Simulation summary

| Crystal | Functional | Remark | Result |
|---|---|---|---|
| GeO2 grown in a hydrogen ambient (10^0 bar, 900 °C, anion share 1) with Ga at a doping level of 10^16 cm⁻³ | VASP (PBEsol with hybrid band edges) | hydrogen from H2 or its compound with the anion, whichever gives it the lower chemical potential | acceptor level 0.178 eV |
| WSe2, doped with 10^18 cm⁻³ Ti, grown at 1100 °C with anion share 0.1 | VASP (PBEsol with hybrid band edges) | - | acceptor level 0.320 eV; log10 of the solubility per cm³ 19.21; supersaturation -0.478 eV |
| crystal of MoS2 grown at anion share 0.76 and a temperature of 1100 °C, with titanium doping of 10^19.8 per cm³ | VASP (PBEsol) | - | acceptor level 0.215 eV; log10 of the solubility per cm³ 19.72; supersaturation 0.0410 eV |